Computed values

[HSE06+D3] tetragonal CuB2O4 (space group I-42d, #122): cell volume V (84 atoms) = 730.8 Å³
[LDA] tetragonal SnZnGe2O4 (space group I4mm, #107): cell volume V = 223.9 Å³, number of atoms in the cell = 16
[r2SCAN] hexagonal AuSrSi (space group P6_3/mmc, #194): unit cell volume = 147.1 Å³, number of formula units Z = 2, volume per atom = 24.52 Å³
[r2SCAN+rVV10] monoclinic ordered CsBeAs0.5P0.5 (space group Cm, #8): unit cell volume (12 atoms) = 330.8 Å³
[sX-LDA] monoclinic HgCd2ZnSe4 (space group Cm, #8): cell volume V = 426.7 Å³, number of formula units Z = 2
[PBEsol] B20 MnSi: unit cell volume = 89.30 Å³, number of formula units Z = 4
[LDA] Heusler InNi2Mg: conventional cell volume = 218.9 Å³, number of formula units Z = 4
[PBEsol] tetragonal CoMo8 (space group I4/mmm, #139): unit-cell volume (Z = 2) = 268.3 Å³, volume per atom = 14.90 Å³
[optPBE-vdW] tetragonal CdZn7Ba2 (space group P-4m2, #115): cell volume = 238.8 Å³, number of formula units Z = 1
[r2SCAN] rhombohedral TaCsCl6 (space group R-3, #148): volume of the conventional unit cell (hexagonal axes) = 779.8 Å³, number of formula units Z = 3
[PBE] ε-FeSi-type NiSi: cell volume V (Z = 4) = 92.22 Å³
[LDA] cubic AlCuPt (space group F-43m, #216): volume of the conventional unit cell = 189.4 Å³, number of atoms in the cell = 12
[r2SCAN] tetragonal MnSi2 (space group I4/mmm, #139): cell volume (6 atoms) = 69.78 Å³
[HISS+SOC] hexagonal Al4Pd2Sc3 (space group P-6, #174): unit cell volume = 160.1 Å³, number of formula units Z = 1, volume per atom = 17.79 Å³
[SG4] monoclinic AgPd2Sr2 (space group C2/c, #15): volume of the unit cell (20 atoms) = 474.9 Å³
[HSE06] columbite Nb2CaO6: unit cell volume (36 atoms) = 454.0 Å³
[SevenNet-l3i5 (machine-learned potential)] orthorhombic GaIn4As5 (space group Imm2, #44): cell volume = 568.7 Å³, number of formula units Z = 2
[r2SCAN] LuRhSn (space group P-62m): volume of the conventional unit cell (9 atoms) = 180.2 Å³
[r2SCAN] tetragonal Fe4ScP2 (space group P4_2/mnm, #136) (remark: doubtful): unit-cell volume (Z = 2) = 183.2 Å³
[WC] tetragonal TiZr2Mg (space group P4/mmm, #123): conventional cell volume (4 atoms) = 83.48 Å³
[r2SCAN] tetragonal GaInCdSe4 (space group I-4, #82): unit cell volume (Z = 2) = 384.3 Å³
[r2SCAN] monoclinic AlMnGe (space group Cm, #8): volume of the conventional unit cell (6 atoms) = 85.26 Å³, volume per atom = 14.21 Å³
[PBE] gamma′-Fe4C: cell volume (Z = 1) = 53.16 Å³, volume per atom = 10.63 Å³
[r2SCAN+rVV10] monoclinic PuBi2Rb3Te6 (space group C2/m, #12): unit cell volume (Z = 2) = 922.3 Å³